Simulation summary

[r2SCAN] BaVNiAsP (C2221): volume of the conventional unit cell = 407.7 Å³, number of formula units Z = 4, volume per atom = 20.38 Å³
[HSE06+D3(BJ)] VN2F4 (P-1): cell volume V (7 atoms) = 110.5 Å³, volume per atom = 15.79 Å³
[r2SCAN] CsCl-type rhodium aluminide: unit cell volume (2 atoms) = 26.40 Å³
[PBEsol] Al4Sb3P (P-43m): volume of the unit cell = 214.8 Å³, number of formula units Z = 1, volume per atom = 26.85 Å³